First-principles data

murdochite-type PbCu₆O₈; r2SCAN; density 6.04 g/cm³; energy above competing phases 13 meV/atom; cohesive energy 4.06 eV/atom; vs measured: density = 6.1 g/cm³ (murdochite, calculated from unit cell, X-ray)
Ta₂MoS₆ (#8); optB86b-vdW; density 6.41 g/cm³; energy above competing phases 11 meV/atom; states at Fermi level 0.58 per eV per atom